DFT results

MgBeSe2 in Cm | r2SCAN | bulk modulus −V(∂P/∂V): 61.8 GPa